Computed values

crystal, space group, case, functional, result
LaCaNaBr6, "P3, trigonal", -0.75% (11-20) biaxial strain, r2SCAN meta-GGA, strain energy Es 0.508 meV per atom; ⟨σ∥⟩ (tension positive) -0.384 GPa
Au2Cs3I, "Immm, orthorhombic", "ε_[001] = -1%, uniaxial", r2SCAN meta-GGA, strain energy Es 0.122 meV per atom; σ_uniaxial (tensile > 0) -0.073 GPa